Simulation summary

IrCo3Ni4 (space group C2/m), neutral Co-on-Ir antisite, 32-atom cell; r2SCAN meta-GGA; density of electronic states g(E) within roughly 0.4 eV on either side of the Fermi level 1.002 states/eV per atom; spin polarization near the Fermi level -65.95 %; net spin magnetisation per cell 38.18 Bohr magnetons; highest spin magnetic moment among all atomic sites 2.005 Bohr magnetons
Nb-Mo-Pt compound Nb6Mo5Pt (space group Immm, #71); SOGGA11; density of electronic states g(E) within roughly 0.4 eV on either side of the Fermi level 0.599 states/eV per atom